At the r²SCAN+rVV10 level, I4/mcm Ta2B(101) on Pm-3m CsHgF3(100) shows a shortest distance across of 2.00 Å and an interface dipole of -0.73 eV.
At the r²SCAN+rVV10 level, the hexagonal Ta5N6 (0001)/trigonal La2O3 (0001) interface shows a shortest distance across of 1.93 Å and an interface dipole of 1.81 eV.
At the r²SCAN+rVV10 level, the β-BaCu4S3 (010)/cubic Si (100) interface, fit 2 shows a shortest distance across of 3.37 Å and an interface dipole of -2.72 eV.
At the r²SCAN+rVV10 level, the cubic BaMoO3 (110)/orthorhombic LaScO3 (100) interface shows a shortest distance across of 2.06 Å and an interface dipole of 0.192 eV.